We ran r²SCAN on orthorhombic Ni2AuCu6Sn3 in #44 (at 20 GPa) and found that its density of states within about 0.4 eV of the Fermi energy is 0.346 states/eV per atom. We ran r²SCAN on a neutral carbon vacancy in orthorhombic BaCO3 in #59 (C-rich) and found that its net magnetic moment change Δμ is 0.0 μ_B. When orthorhombic TiSi2C3 in #25 is calculated with r²SCAN (remark: without LO-TO splitting), the highest-frequency Γ mode without LO–TO splitting is 840 1/cm. When trigonal Cu2Au7 in #162 is calculated with r²SCAN, the bulk modulus is 153 GPa.